Compound & Space group & Functional & Result \\
\hline
Sn2P2Se6 & No. 7 & r2SCAN+rVV10 & binding energy of a hydrogen-like acceptor 23.69 meV; orbital radius of a hydrogen-like acceptor 10.3 Å; binding energy of a hydrogen-like donor 16.90 meV; orbital radius of a hydrogen-like donor 15.1 Å; static permittivity that screens a point charge 27.8 \\
orthorhombic LaInO3 & - & r2SCAN & binding energy of a hydrogen-like acceptor 63.75 meV; binding energy of a hydrogen-like donor 14.93 meV; orbital radius of a hydrogen-like donor 19.4 Å; static permittivity that screens a point charge 24.5 \\